## BiSb3 (Pmm2, orthorhombic)
r2SCAN+rVV10 results
L*: 91
CIELAB a*: -1
CIE b*: -1
CIELAB chroma C*: 1

## RbSrSnSe3 (Cmcm, orthorhombic)
r2SCAN+rVV10 results
L*: 45
CIELAB a*: 1
CIE b*: -5
CIELAB chroma C*: 5

## Sr2Ni4GeP3 (P-4m2)
r²SCAN results
L*: 73
CIELAB a*: 2
CIE b*: 17
CIELAB chroma C*: 17

## AgNbSe2 (P6_3/mmc, hexagonal)
r²SCAN results
L*: 62
CIELAB a*: 6
CIE b*: -7
CIELAB chroma C*: 9

## Cd3In (Pm-3m, cubic)
r²SCAN results
L*: 96
CIELAB a*: 1
CIE b*: 0.00
CIELAB chroma C*: 1

## CaLaNi8B2 (P6/mmm, hexagonal)
r²SCAN results
L*: 82
CIELAB a*: -4
CIE b*: 6
CIELAB chroma C*: 7

## MgNiZn4 (Pmma, orthorhombic)
r²SCAN results
L*: 84
CIELAB a*: -2
CIE b*: -4
CIELAB chroma C*: 4

## Ba2Al2Si3 (C2/m)
r²SCAN results
L*: 71
CIELAB a*: 3
CIE b*: -2
CIELAB chroma C*: 3

## Yb3Zn11 (Immm, orthorhombic)
r²SCAN results
L*: 84
CIELAB a*: 3
CIE b*: 2
CIELAB chroma C*: 4

## Zr5RuRh4 (P4/mmm, tetragonal)
r²SCAN results
L*: 70
CIELAB a*: 6
CIE b*: 4
CIELAB chroma C*: 7

## Hf2Cu2Zn (P4/mbm, tetragonal)
r²SCAN results
L*: 77
CIELAB a*: 1
CIE b*: 2
CIELAB chroma C*: 2

## MgTi6S12 (C2/m, monoclinic)
r²SCAN results
L*: 66
CIELAB a*: -1
CIE b*: 15
CIELAB chroma C*: 15